1. VPt9Zn2 (space group P4/mmm): r²SCAN largest spin magnetic moment in an atom-centered sphere 1.12 Bohr magnetons
2. Co₃LaGe₂ (space group P6₃/mmc): r²SCAN largest spin magnetic moment in an atom-centered sphere 2.09 Bohr magnetons, average spin splitting within 1 eV below the valence band maximum 0.039 eV, average spin splitting in the lowest 1 eV of unoccupied states 0.021 eV, max. current spin polarization P_max 0.0 %, E(best non-AM order) − E(best AM order) -0.8 meV per magnetic atom
3. MnLiFr₂O₄ (space group Cmc2₁): r²SCAN+U largest spin magnetic moment in an atom-centered sphere 1.55 Bohr magnetons, average spin splitting within 1 eV below the valence band maximum 0.002 eV, average spin splitting in the lowest 1 eV of unoccupied states 0.005 eV, E(best non-AM order) − E(best AM order) 0.0 meV per magnetic atom
4. MgSc₂La (space group Immm): r²SCAN largest spin magnetic moment in an atom-centered sphere 0.30 Bohr magnetons